Calculated properties

Calculations on Hf2NiSi2 (C2/m) with r2SCAN yield an imaginary dielectric function ε_2 (interband only) at 3 eV of 14 and an imaginary dielectric function ε_2 (interband only) at 5 eV of 11.